DFT results

When TaTi3Si4 (Pm) is calculated with PET-MAD-S 1.6 (machine-learned potential), the unit cell volume (8 atoms) is 118.3 Å³.